Computed values

With LDA, we obtain for tetragonal NiAu2Zn (I-4m2) a density of electronic states g(E) within roughly 0.2 eV on either side of the Fermi level of 0.372 states/eV per atom and a mean magnitude of the group velocity on the Fermi surface of 7.167 10⁵ m/s.